DFT results

crystal & symmetry & method & result \\
\hline
ZnIn$_3$AsTe$_4$ & P1 & HSE06 with spin–orbit coupling & S$_{undoped}$(600 K) with DOS scattering -999 μV K⁻¹; S$_{undoped}$(900 K) with DOS scattering -665 μV K⁻¹ \\
Pd$_4$Au & Immm & r2SCAN & crystallographic density D$_x$ 13.4 g cm⁻³ \\